compound & symmetry & method & remark & bulk over shear modulus & longitudinal sound speed [km/s] & transverse sound speed [km/s] & mean sound speed [km/s] & Debye temperature [K] & minimum lattice thermal conductivity [W/(m K)] \\
\hline
Ba$_{2}$Ir$_{3}$MnO$_{12}$ & R$\bar{3}$m, No. 166 & r²SCAN & metallic, and in good metals electrons carry most of the heat & 1.60 & 5.40 & 3.16 & 3.50 & 438 & 1.2 \\
ScMnCu4In2 & P4/mmm & r²SCAN & metallic, and in good metals electrons carry most of the heat & 2.25 & 4.68 & 2.47 & 2.77 & 330 & 0.86 \\